DFT results

With r²SCAN, we obtain for atacamite copper oxychloride an average on-site IFC (Cu) of 201 N/m, an average on-site IFC (O) of 393 N/m, an average on-site IFC (H) of 252 N/m and an average on-site IFC (Cl) of 53 N/m.